Zr5BSb3 in P63/mcm | DFT-r2SCAN | V/N: 20 Å³/atom
zinc telluride, migration of the Na interstitial, q=+1 | RPA+ on HSE06's orbitals (remark: this method missed its lab check) | E_mig for diffusion in three dimensions: 0.90 eV
amorphous Al68Lu32 oxide | r²SCAN+rVV10 (remark: a learned potential made the glass) | minimum thermal conductivity at 300 K (Cahill-Pohl model): 1.1 W m⁻¹ K⁻¹ | high-temperature limit of the Cahill-Pohl minimum thermal conductivity: 1.3 W m⁻¹ K⁻¹ | speed of sound (longitudinal): 5.65 km/s | transverse sound velocity v_t: 3.08 km/s
CrTa2O5N in Pmn21 | r²SCAN+U | magnetic moment per atom: 0.0 μB per atom
Ag4MnGe2S7 in Cc | DFT-r2SCAN | one-dimensional r.m.s. amplitude of vibration of silver atoms at 0 K: 0.058 angstrom | one-dimensional r.m.s. amplitude of vibration of manganese atoms at 0 K: 0.054 angstrom | one-dimensional r.m.s. amplitude of vibration of germanium atoms at 0 K: 0.043 angstrom | one-dimensional r.m.s. amplitude of vibration of sulfur atoms at 0 K: 0.055 angstrom
KFeF6 in R-3 | MS1 | V/N: 14 Å³/atom
iron(II) oxide (111) in C2/c, outermost layer O, subsurface 2 Fe, from the bulk band edges | r²SCAN+U | surface ionization energy: 4.0 eV
MgHfPtZn in F-43m, under an applied pressure of 5 GPa | PBEsol+SOC | lowest optical-branch frequency at the BZ center (negative for an imaginary mode): 107.8 cm⁻¹
VMn2Rh in P4/mmm | DFT-r2SCAN | magnetic moment per atom: 1.1 μB per atom
Fr2CuScCl6 in Fm-3m | r²SCAN+rVV10 | formation enthalpy: -2.1 eV/atom
YSc3S6 in P21/m | HSE06 with spin–orbit coupling | undoped electrical conductivity over relaxation time along the best-conducting direction at 900 K: 0.00042 ×10¹⁸ per Ω m s | second-highest principal conductivity over scattering time at 900 K without doping: 0.00042 ×10¹⁸ per Ω m s | undoped conductivity-to-relaxation-time ratio in the third most conductive principal direction at 900 K: 0.00017 ×10¹⁸ per Ω m s
NbNiGe in I4/mmm | DFT-r2SCAN | basal-plane resistivity due to electron-phonon scattering at 300 K: 52.41 uOhm cm | e-ph resistivity at 300 K (I ∥ c): 26.63 uOhm cm | dimensionless electron–phonon coupling λ_el-ph: 0.278 | electron MFP at 300 K: 4.267 nm
SrCeN2 in R-3m | DFT-r2SCAN | ΔE_hull: 0.0 meV/atom | atomisation energy per atom: 5.24 eV/atom | theoretical density: 6.19 g/cm³
Ti6MnGa2 in P-62m | DFT-r2SCAN | shear modulus G: 57.4 GPa | Young's modulus: 144 GPa | Poisson ratio (ν): 0.26 | theoretical density: 5.49 g/cm³ | bulk modulus (K): 98.3 GPa | elastic anisotropy (universal index): 0.14
PdGa/c-BN(110) contact | r²SCAN with HSE06 band edges (remark: this method failed its lab check) | n-type Schottky barrier height: 2.10 eV | p-type Schottky barrier height: 3.68 eV
NaPrO2 in I41/amd | DFT-r2SCAN | one-dimensional r.m.s. amplitude of vibration of sodium atoms at 298 K: 0.150 angstrom | one-dimensional r.m.s. amplitude of vibration of praseodymium atoms at 298 K: 0.072 angstrom | one-dimensional r.m.s. amplitude of vibration of oxygen atoms at 298 K: 0.091 angstrom